Calculated properties

formula & space group & method & remark & result \\
\hline
Gd$_2$CuAuGe$_2$ & Cm, No. 8 & r²SCAN & - & largest atomic moment 7.08 μB; magnetisation 0.67 T; size of the spin polarisation at Fermi level 70 %; lead of parallel spins over the best other order -1.3 meV per magnetic atom \\
Sr2NiTaO6 & I4/m & r2SCAN+U & the magnetic order is undecided & largest atomic moment 1.11 μB; magnetisation 0.00 T; size of the spin polarisation at Fermi level 0.0 %; lead of parallel spins over the best other order 0.0 meV per magnetic atom \\
FeRe2O8 & P-1 & r2SCAN+U & the magnetic order is undecided & largest atomic moment 3.46 μB; magnetisation 0.02 T; lead of parallel spins over the best other order -2 meV per magnetic atom \\
NaNiInF$_6$ & P$\bar{3}$1c, No. 163 & r2SCAN+U & the magnetic order is undecided & largest atomic moment 1.75 μB; magnetisation 0.19 T; lead of parallel spins over the best other order 0.0 meV per magnetic atom \\
KPdCrF$_6$ & P4/nmm, No. 129 & r2SCAN+U & the magnetic order is undecided & largest atomic moment 2.43 μB; magnetisation 0.43 T; lead of parallel spins over the best other order 0.0 meV per magnetic atom \\
NaMn$_3$O$_6$ & P1, No. 1 & r²SCAN & the magnetic order is undecided & largest atomic moment 4.00 μB; magnetisation 0.00 T; lead of parallel spins over the best other order -15 meV per magnetic atom \\
Gd2NiAu & Amm2 & r²SCAN & - & largest atomic moment 7.17 μB; magnetisation 1.92 T; size of the spin polarisation at Fermi level 7 %; lead of parallel spins over the best other order 6 meV per magnetic atom \\
Mg$_2$FeRuO$_6$ & R3, No. 146 & r2SCAN+U & - & largest atomic moment 3.92 μB; magnetisation 0.22 T; lead of parallel spins over the best other order -25 meV per magnetic atom \\